Within r2SCAN+rVV10, RaAg2SnSe4 (space group I222) is found to have an electron DOS mass mde of 0.27 m₀, a conduction band effective density of states Nc at 300 K of 3.6e+18 per cm³, a splitting between the lowest and second-lowest conduction bands of 1.60 eV, a hole effective mass of 0.40 m₀, a density-of-states mass md* for holes of 0.41 m₀ and an effective valence band density of states (300 K) of 6.5e+18 per cm³.

Within r2SCAN+rVV10, HoTlSe₂ (space group #166) is found to have an electron DOS mass mde of 2.5 m₀, a conduction band effective density of states Nc at 300 K of 1e+20 per cm³, a splitting between the lowest and second-lowest conduction bands of 0.00 eV, a hole effective mass of 0.28 m₀, a density-of-states mass md* for holes of 0.31 m₀ and an effective valence band density of states (300 K) of 4.3e+18 per cm³.

Mn₂CdCs₃Cl₉ (space group #164) was studied in r2SCAN+U+rVV10, where its electron DOS mass mde equals 0.37 m₀, its conduction band effective density of states Nc at 300 K equals 5.7e+18 per cm³, its energy offset of the next same-spin conduction band equals 1.33 eV, its hole effective mass equals 4.0 m₀, its density-of-states mass md* for holes equals 12 m₀ and its effective valence band density of states (300 K) equals 9.9e+20 per cm³.

Within r2SCAN+rVV10, C15H14BrN2O3V (space group Pc) is found to have an electron DOS mass mde of 14 m₀, a conduction band effective density of states Nc at 300 K of 1.4e+21 per cm³, a splitting between the lowest and second-lowest conduction bands of 0.00 eV, a hole effective mass of 7.8 m₀, a density-of-states mass md* for holes of 13 m₀ and an effective valence band density of states (300 K) of 1.1e+21 per cm³.

Within DFT-r2SCAN, Be₃As₂O₈ (space group #15) is found to have an electron DOS mass mde of 0.56 m₀, a conduction band effective density of states Nc at 300 K of 1e+19 per cm³, a splitting between the lowest and second-lowest conduction bands of 0.62 eV, a hole effective mass of 13 m₀, a density-of-states mass md* for holes of 19 m₀ and an effective valence band density of states (300 K) of 2e+21 per cm³.

TiCuRbSeS₂ (space group #11) was studied in DFT-r2SCAN, where its electron DOS mass mde equals 2.6 m₀, its conduction band effective density of states Nc at 300 K equals 1e+20 per cm³, its splitting between the lowest and second-lowest conduction bands equals 0.01 eV, its hole effective mass equals 0.84 m₀, its density-of-states mass md* for holes equals 1.9 m₀ and its effective valence band density of states (300 K) equals 6.3e+19 per cm³.

Within r2SCAN+rVV10, UNa₃Ge₂Te₆ (space group #12) is found to have an electron DOS mass mde of 8.9 m₀, a conduction band effective density of states Nc at 300 K of 6.7e+20 per cm³, an energy offset of the next same-spin conduction band of 0.00 eV, a hole effective mass of 0.90 m₀, a density-of-states mass md* for holes of 1.8 m₀ and an effective valence band density of states (300 K) of 6.2e+19 per cm³.

KHC₂O₄ (space group #14) was studied in r2SCAN+rVV10, where its electron DOS mass mde equals 2.4 m₀, its conduction band effective density of states Nc at 300 K equals 9.4e+19 per cm³, its splitting between the lowest and second-lowest conduction bands equals 0.00 eV, its hole effective mass equals 2.9 m₀, its density-of-states mass md* for holes equals 8.1 m₀ and its effective valence band density of states (300 K) equals 5.8e+20 per cm³.

Within r2SCAN+rVV10, SnThCs₂Te₄ (space group #10) is found to have an electron DOS mass mde of 1.0 m₀, a conduction band effective density of states Nc at 300 K of 2.7e+19 per cm³, a splitting between the lowest and second-lowest conduction bands of 0.61 eV, a hole effective mass of 0.64 m₀, a density-of-states mass md* for holes of 1.0 m₀ and an effective valence band density of states (300 K) of 2.5e+19 per cm³.

CuCsPo (space group #12) was studied in r2SCAN+rVV10, where its electron DOS mass mde equals 0.17 m₀, its conduction band effective density of states Nc at 300 K equals 1.7e+18 per cm³, its splitting between the lowest and second-lowest conduction bands equals 0.43 eV, its hole effective mass equals 0.40 m₀, its density-of-states mass md* for holes equals 1.3 m₀ and its effective valence band density of states (300 K) equals 3.7e+19 per cm³.

CeBa₂Li₂S₅ (space group #12) was studied in DFT-r2SCAN, where its electron DOS mass mde equals 28 m₀, its conduction band effective density of states Nc at 300 K equals 3.8e+21 per cm³, its splitting between the lowest and second-lowest conduction bands equals 0.00 eV, its hole effective mass equals 2.6 m₀, its density-of-states mass md* for holes equals 3.9 m₀ and its effective valence band density of states (300 K) equals 2e+20 per cm³.

Within r2SCAN+U+rVV10, FeMnTlCl₅ (space group #2) is found to have an electron DOS mass mde of 18 m₀, a conduction band effective density of states Nc at 300 K of 2e+21 per cm³, an energy offset of the next same-spin conduction band of 0.00 eV, a hole effective mass of 3.9 m₀, a density-of-states mass md* for holes of 2.9 m₀ and an effective valence band density of states (300 K) of 1.3e+20 per cm³.

LaHICl (space group P63mc) was studied in r2SCAN+rVV10, where its electron DOS mass mde equals 4.1 m₀, its conduction band effective density of states Nc at 300 K equals 2.1e+20 per cm³, its splitting between the lowest and second-lowest conduction bands equals 0.00 eV, its hole effective mass equals 1.9 m₀, its density-of-states mass md* for holes equals 5.4 m₀ and its effective valence band density of states (300 K) equals 3.2e+20 per cm³.

TlGeRuO6 (space group P312) was studied in DFT-r2SCAN, where its electron DOS mass mde equals 4.4 m₀, its conduction band effective density of states Nc at 300 K equals 2.3e+20 per cm³, its energy offset of the next same-spin conduction band equals 0.17 eV, its hole effective mass equals 2.8 m₀, its density-of-states mass md* for holes equals 3.3 m₀ and its effective valence band density of states (300 K) equals 1.5e+20 per cm³.

Within r2SCAN+rVV10, C₁₉H₁₃BF₂N₂O₂ (space group #9) is found to have an electron DOS mass mde of 8.1 m₀, a conduction band effective density of states Nc at 300 K of 5.8e+20 per cm³, a splitting between the lowest and second-lowest conduction bands of 0.00 eV, a hole effective mass of 10 m₀, a density-of-states mass md* for holes of 9.6 m₀ and an effective valence band density of states (300 K) of 7.4e+20 per cm³.

Within DFT-r2SCAN, LiBC₂O₄F₂ (space group #63) is found to have an electron DOS mass mde of 11 m₀, a conduction band effective density of states Nc at 300 K of 8.8e+20 per cm³, a splitting between the lowest and second-lowest conduction bands of 0.05 eV, a hole effective mass of 5.2 m₀, a density-of-states mass md* for holes of 15 m₀ and an effective valence band density of states (300 K) of 1.5e+21 per cm³.

Within r2SCAN+U, Ba4NiO6 (space group R-3c) is found to have an electron DOS mass mde of 12 m₀, a conduction band effective density of states Nc at 300 K of 9.9e+20 per cm³, a splitting between the lowest and second-lowest conduction bands of 0.00 eV, a hole effective mass of 1.7 m₀, a density-of-states mass md* for holes of 2.1 m₀ and an effective valence band density of states (300 K) of 7.7e+19 per cm³.

Within r2SCAN+rVV10, Bi2SbS4Br (space group C2/m) is found to have an electron DOS mass mde of 0.18 m₀, a conduction band effective density of states Nc at 300 K of 1.9e+18 per cm³, a splitting between the lowest and second-lowest conduction bands of 0.84 eV, a hole effective mass of 0.32 m₀, a density-of-states mass md* for holes of 0.52 m₀ and an effective valence band density of states (300 K) of 9.5e+18 per cm³.

NbF4 (space group I4/mmm) was studied in r2SCAN+rVV10, where its electron DOS mass mde equals 4.8 m₀, its conduction band effective density of states Nc at 300 K equals 2.6e+20 per cm³, its energy offset of the next same-spin conduction band equals 0.00 eV, its hole effective mass equals 5.6 m₀, its density-of-states mass md* for holes equals 13 m₀ and its effective valence band density of states (300 K) equals 1.1e+21 per cm³.

Na3IrO4 (space group Cmmm) was studied in DFT-r2SCAN, where its electron DOS mass mde equals 11 m₀, its conduction band effective density of states Nc at 300 K equals 8.8e+20 per cm³, its energy offset of the next same-spin conduction band equals 0.01 eV, its hole effective mass equals 2.9 m₀, its density-of-states mass md* for holes equals 2.5 m₀ and its effective valence band density of states (300 K) equals 1e+20 per cm³.

Within r2SCAN+U, LaBi3Fe4O12 (space group Pm) is found to have an electron DOS mass mde of 4.5 m₀, a conduction band effective density of states Nc at 300 K of 2.4e+20 per cm³, an energy offset of the next same-spin conduction band of 0.01 eV, a hole effective mass of 2.2 m₀, a density-of-states mass md* for holes of 3.7 m₀ and an effective valence band density of states (300 K) of 1.8e+20 per cm³.

TaInO₄ (space group #12) was studied in DFT-r2SCAN, where its electron DOS mass mde equals 0.71 m₀, its conduction band effective density of states Nc at 300 K equals 1.5e+19 per cm³, its splitting between the lowest and second-lowest conduction bands equals 0.46 eV, its hole effective mass equals 3.6 m₀, its density-of-states mass md* for holes equals 6.5 m₀ and its effective valence band density of states (300 K) equals 4.1e+20 per cm³.

Cd₂OSe (space group #122) was studied in DFT-r2SCAN, where its electron DOS mass mde equals 0.069 m₀, its conduction band effective density of states Nc at 300 K equals 4.5e+17 per cm³, its splitting between the lowest and second-lowest conduction bands equals 3.35 eV, its hole effective mass equals 1.0 m₀, its density-of-states mass md* for holes equals 1.9 m₀ and its effective valence band density of states (300 K) equals 6.5e+19 per cm³.

Within r2SCAN+U, VBaTlF₆ (space group #156) is found to have an electron DOS mass mde of 13 m₀, a conduction band effective density of states Nc at 300 K of 1.1e+21 per cm³, an energy offset of the next same-spin conduction band of 1.88 eV, an energy offset to the CBM of the other spin channel of 1.18 eV, a hole effective mass of 22 m₀ and a density-of-states mass md* for holes of 19 m₀.